{"compound": "GeHfS3", "space_group": "Pnma, #62", "system": "at 600 K", "method": "r²SCAN+rVV10", "third- to second-order force ratio F_3/F_2 in percent at classical thermal displacements": 24, "4ph percentage of the scattering rate of heat-carrying modes": 16, "tunnelling contribution as a percentage of thermal conductivity": 11}
{"compound": "BaCuDy2O5", "space_group": "Pnma, #62", "system": "at 300 K", "method": "r²SCAN", "third- to second-order force ratio F_3/F_2 in percent at classical thermal displacements": 15, "4ph percentage of the scattering rate of heat-carrying modes": 6, "tunnelling contribution as a percentage of thermal conductivity": 11}
{"compound": "Sr2CaBi2", "space_group": "P-3m1", "system": "at 600 K", "method": "r²SCAN+rVV10", "third- to second-order force ratio F_3/F_2 in percent at classical thermal displacements": 28, "4ph percentage of the scattering rate of heat-carrying modes": 18, "tunnelling contribution as a percentage of thermal conductivity": 19}
{"compound": "O3Sr", "space_group": "Aea2, #41", "system": "at 300 K", "method": "r²SCAN", "third- to second-order force ratio F_3/F_2 in percent at classical thermal displacements": 21}
{"compound": "NiO6P2", "space_group": "C2/c, #15", "system": "at 600 K", "method": "r²SCAN+U", "third- to second-order force ratio F_3/F_2 in percent at classical thermal displacements": 18, "4ph percentage of the scattering rate of heat-carrying modes": 32, "tunnelling contribution as a percentage of thermal conductivity": 43}
{"compound": "angelellite (Fe4O3(AsO4)2)", "space_group": "P-1", "system": "at 300 K", "method": "r²SCAN+U", "third- to second-order force ratio F_3/F_2 in percent at classical thermal displacements": 15, "4ph percentage of the scattering rate of heat-carrying modes": 5, "tunnelling contribution as a percentage of thermal conductivity": 7}
{"compound": "BiNiTaO6", "space_group": "P42nm", "system": "at 600 K", "method": "r²SCAN+U", "third- to second-order force ratio F_3/F_2 in percent at classical thermal displacements": 21, "4ph percentage of the scattering rate of heat-carrying modes": 10, "tunnelling contribution as a percentage of thermal conductivity": 15}
{"compound": "GdLa7O12", "space_group": "I2_12_12_1, #24", "system": "at 600 K", "method": "r²SCAN", "third- to second-order force ratio F_3/F_2 in percent at classical thermal displacements": 21, "4ph percentage of the scattering rate of heat-carrying modes": 6, "tunnelling contribution as a percentage of thermal conductivity": 24}
{"compound": "RbPbIO6", "space_group": "P6322", "system": "at 600 K", "method": "r²SCAN", "third- to second-order force ratio F_3/F_2 in percent at classical thermal displacements": 20, "4ph percentage of the scattering rate of heat-carrying modes": 19, "tunnelling contribution as a percentage of thermal conductivity": 17}
{"compound": "As5Co5V4", "space_group": "I-4, #82", "system": "at 600 K", "method": "r²SCAN", "third- to second-order force ratio F_3/F_2 in percent at classical thermal displacements": 18, "4ph percentage of the scattering rate of heat-carrying modes": 4, "tunnelling contribution as a percentage of thermal conductivity": 3}
{"compound": "DyCrTeO6", "space_group": "P-31c", "system": "at 300 K", "method": "r²SCAN+U", "third- to second-order force ratio F_3/F_2 in percent at classical thermal displacements": 13, "4ph percentage of the scattering rate of heat-carrying modes": 4, "tunnelling contribution as a percentage of thermal conductivity": 3}
{"compound": "BaAl2Te2Se2", "space_group": "Cccm", "system": "at 600 K", "method": "r²SCAN+rVV10", "third- to second-order force ratio F_3/F_2 in percent at classical thermal displacements": 26, "4ph percentage of the scattering rate of heat-carrying modes": 20, "tunnelling contribution as a percentage of thermal conductivity": 16}